Simulation summary

When Br3FNa4 [Pm-3m, #221] is calculated with r²SCAN, the unit cell volume is 189.3 Å³ and the number of formula units Z is 1.

We ran r²SCAN on the Hf-Zr-Ti compound HfZrTi4 [P6mm, #183] and found that its unit cell volume is 343.8 Å³, its number of formula units Z is 3 and its volume per atom is 19.10 Å³.